Simulation summary

Q: What does r2SCAN+rVV10 give for AuIn2SnBi (P3m1) (-1.5% isotropic strain within the (0001) plane)?
A: The density of electronic states g(E) within roughly 0.2 eV on either side of the Fermi level is 0.488 states/eV per atom.

Task: estimate the r²SCAN result for the (100) surface of TiCoGe2 (P4/nmm) (7.4 Å film).
Answer: density of electronic states g(E) within roughly 0.2 eV on either side of the Fermi level 0.571 states/eV per atom

Task: estimate the LDA result for TiMoReS6 (Cm) (at 1.5 GPa).
Answer: density of electronic states g(E) within roughly 0.2 eV on either side of the Fermi level 0.200 states/eV per atom

Q: What does HSE06 give for SrPt2Zn3 (P6/mmm) (sheared by +1.12% between the [11-20] and [1-100] axes)?
A: The density of electronic states g(E) within roughly 0.2 eV on either side of the Fermi level is 0.322 states/eV per atom, the energy relative to the unstrained structure is 0.279 meV per atom and the shear stress σs is 0.419 GPa.

Task: estimate the LDA (VWN) result for WN (Pnma).
Answer: density of electronic states g(E) within roughly 0.2 eV on either side of the Fermi level 0.414 states/eV per atom

Q: What does HSE12 give for Ir2In2B (Immm) (at 3 GPa)?
A: The density of electronic states g(E) within roughly 0.2 eV on either side of the Fermi level is 0.253 states/eV per atom.

Q: What does LAK give for CaPtPb2O6 (Cmmm) (+4.5% uniaxial strain along [100]) (remark: doubtful: the average over energy may be far from the value at the Fermi level itself, and can even change the other way)?
A: The density of electronic states g(E) within roughly 0.2 eV on either side of the Fermi level is 0.149 states/eV per atom.

Q: What does SOGGA give for Au3Ag4 (Immm) (+3.6% [010] uniaxial strain, lateral dimensions fixed)?
A: The density of electronic states g(E) within roughly 0.2 eV on either side of the Fermi level is 0.246 states/eV per atom, the energy relative to the unstrained structure is 10.96 meV per atom and the uniaxial stress (+ tensile, − compressive) is 5.727 GPa.

Q: What does SG4 give for PdPtF6 (R-3)?
A: The density of electronic states g(E) within roughly 0.2 eV on either side of the Fermi level is 1.114 states/eV per atom.

Q: What does PBEsol give for the (110) surface of Pd2Au2Cu (C2/m) (7.1 Å film)?
A: The density of electronic states g(E) within roughly 0.2 eV on either side of the Fermi level is 0.603 states/eV per atom.

Task: estimate the HISS result for YTi2Al6 (P6/mmm).
Answer: density of electronic states g(E) within roughly 0.2 eV on either side of the Fermi level 0.368 states/eV per atom

Q: What does r²SCAN give for Co5Ni (Cmmm) (-0.8% [100] uniaxial strain)?
A: The density of electronic states g(E) within roughly 0.2 eV on either side of the Fermi level is 0.831 states/eV per atom, the spin polarisation in the vicinity of the Fermi level is -68.37 %, the largest atomic spin magnetic moment is 1.976 μB, the energy relative to the unstrained structure is 0.262 meV per atom and the uniaxial stress (+ tensile, − compressive) is -1.091 GPa.

Q: What does optB88-vdW give for MgLaCu (P4/nmm)?
A: The density of electronic states g(E) within roughly 0.2 eV on either side of the Fermi level is 0.799 states/eV per atom.

Task: estimate the AM05 result for Fe3NiSi4 (R3).
Answer: density of electronic states g(E) within roughly 0.2 eV on either side of the Fermi level 0.554 states/eV per atom, spin polarisation in the vicinity of the Fermi level -58.99 % and largest atomic spin magnetic moment 0.655 μB

Q: What does r2SCAN-L give for Zn8AlGa (C2/m)?
A: The density of electronic states g(E) within roughly 0.2 eV on either side of the Fermi level is 0.292 states/eV per atom.

Task: estimate the PBEsol result for Ir7Al (I4/mmm).
Answer: density of electronic states g(E) within roughly 0.2 eV on either side of the Fermi level 0.771 states/eV per atom

Q: What does rev-vdW-DF2 give for ScZn2Sb (I4/mmm) (lattice fixed to that of ScAu2Sb)?
A: The density of electronic states g(E) within roughly 0.2 eV on either side of the Fermi level is 0.708 states/eV per atom and the avg. Fermi velocity vF is 5.313 10⁵ m/s.

Task: estimate the vdW-DF-cx result for Hg2Ag3 (C2/m).
Answer: density of electronic states g(E) within roughly 0.2 eV on either side of the Fermi level 0.246 states/eV per atom

Q: What does TM give for a sheet of TaSe2 (Cmce) (1-layer)?
A: The density of electronic states g(E) within roughly 0.2 eV on either side of the Fermi level is 0.832 states/eV per atom.

Q: What does PBEsol give for AgAu5P (P4/mmm) (lattice fixed to that of MgAu5P)?
A: The density of electronic states g(E) within roughly 0.2 eV on either side of the Fermi level is 0.333 states/eV per atom.

Task: estimate the HSE06 result for Sr2NiCuAs2 (P-6m2).
Answer: density of electronic states g(E) within roughly 0.2 eV on either side of the Fermi level 0.203 states/eV per atom

Q: What does PBEsol give for W8Hg (I4/mmm) (+1.2% [001] uniaxial strain)?
A: The density of electronic states g(E) within roughly 0.2 eV on either side of the Fermi level is 0.753 states/eV per atom, the energy relative to the unstrained structure is 2.192 meV per atom and the uniaxial stress (+ tensile, − compressive) is 3.663 GPa.

Task: estimate the HSE06 result for PdSn6 (P4/mmm) (remark: doubtful).
Answer: density of electronic states g(E) within roughly 0.2 eV on either side of the Fermi level 0.431 states/eV per atom

Task: estimate the r²SCAN result for Cu2GeS2Se (Imm2) (+1% biaxial (001) strain at constant perpendicular cell length).
Answer: density of electronic states g(E) within roughly 0.2 eV on either side of the Fermi level 0.047 states/eV per atom, energy relative to the unstrained structure 2.008 meV per atom and average of the two in-plane principal stresses (tension taken as positive) 1.611 GPa